{"compound": "LaLuPt2", "space_group": "Amm2", "method": "GGA-PBEsol", "unit-cell volume [Å³]": 178.4, "number of atoms in the cell": 8}
{"compound": "YCu3Rh4O12", "space_group": "Im-3", "method": "r²SCAN", "unit-cell volume (40 atoms) [Å³]": 406.0, "volume per atom [Å³]": 10.15}
{"compound": "ZrRuZnIn", "space_group": "F-43m", "method": "r²SCAN-L", "unit-cell volume (16 atoms) [Å³]": 280.0}
{"compound": "Au7Cd2Ag", "space_group": "Cm", "method": "N12", "unit-cell volume [Å³]": 355.0, "number of atoms in the cell": 20}
{"compound": "HfTi3Rh4As4", "space_group": "P-43m", "method": "r²SCAN", "unit-cell volume [Å³]": 206.0, "number of formula units Z": 1}
{"compound": "Hf3TaS6Se2", "space_group": "C2/m", "method": "r²SCAN+D3(BJ)", "unit-cell volume (Z = 2) [Å³]": 532.2, "volume per atom [Å³]": 22.17}
{"compound": "SrLaAsS", "space_group": "R3m", "method": "HSE", "unit-cell volume (hexagonal axes) [Å³]": 346.2, "number of formula units Z": 3, "volume per atom [Å³]": 28.85}
{"compound": "CuAu-ordered Ga2PAs", "space_group": "P-4m2", "method": "GGA-PBE", "unit-cell volume [Å³]": 88.95, "number of atoms in the cell": 4}
{"compound": "MnTe (manganese(II) telluride)", "space_group": "Cmc2_1", "method": "GAM", "unit-cell volume (8 atoms) [Å³]": 273.4, "volume per atom [Å³]": 34.17}
{"compound": "Al8AsP3Sb4", "space_group": "R-3m", "method": "r²SCAN", "unit-cell volume (hexagonal axes, 48 atoms) [Å³]": 952.0, "volume per atom [Å³]": 19.83}
{"compound": "Hf2SiN", "space_group": "P6_3/mmc", "method": "GGA-PBEsol", "unit-cell volume [Å³]": 116.0, "number of formula units Z": 2}
{"compound": "Ca2Rh3IrP4", "space_group": "P-4m2", "method": "r²SCAN", "unit-cell volume (10 atoms) [Å³]": 160.2}
{"compound": "MgPd4Ag4", "space_group": "I4/mmm", "method": "EAM (force field)", "unit-cell volume (18 atoms) [Å³]": 295.9, "volume per atom [Å³]": 16.44}
{"compound": "Ni2BeB3", "space_group": "Cmcm", "method": "r²SCAN", "unit-cell volume [Å³]": 185.5, "number of formula units Z": 4, "volume per atom [Å³]": 7.730}
{"compound": "2H-tungsten diselenide", "space_group": "P6_3/mmc", "method": "rVV10", "unit-cell volume [Å³]": 128.3, "number of formula units Z": 2, "volume per atom [Å³]": 21.38}
{"compound": "Li4Cu3Cr6Se12", "space_group": "P1", "method": "r²SCAN+rVV10", "unit-cell volume [Å³]": 454.8, "number of atoms in the cell": 25, "volume per atom [Å³]": 18.19}
{"compound": "PdIn", "space_group": "Pm-3m", "method": "LDA", "unit-cell volume (2 atoms) [Å³]": 33.70}
{"compound": "CrIrPd6", "space_group": "P4/mmm", "method": "PET-OMat-S (machine-learned potential)", "unit-cell volume (Z = 1) [Å³]": 118.7}
{"compound": "Mg2Cd2ZnHgO6", "space_group": "Cm", "method": "SevenNet-0+D3(BJ) (machine-learned potential)", "unit-cell volume [Å³]": 344.1, "number of formula units Z": 2}
{"compound": "CdMg2S2Se", "space_group": "Cm", "method": "GGA-PBEsol", "unit-cell volume [Å³]": 292.6, "number of formula units Z": 2, "volume per atom [Å³]": 24.38}
{"compound": "V2S5", "space_group": "I4/mmm", "method": "PET-MAD-S 1.6 (machine-learned potential)", "unit-cell volume [Å³]": 402.2, "number of formula units Z": 2}
{"compound": "BaCu2O2", "space_group": "I4_1/amd", "method": "rigid-ion Morse (force field)", "remark": "doubtful: it relaxed to a cell whose proportions differ from the given one's by over 8%", "unit-cell volume (Z = 4) [Å³]": 321.1}
{"compound": "CaO2 (calcium peroxide)", "space_group": "Cmcm", "method": "SevenNet-l3i5 (machine-learned potential)", "unit-cell volume (12 atoms) [Å³]": 173.6}
{"compound": "TiCrC2", "space_group": "R-3m", "method": "GGA-PBEsol", "unit-cell volume (hexagonal axes) [Å³]": 107.2, "number of atoms in the cell": 12, "volume per atom [Å³]": 8.930}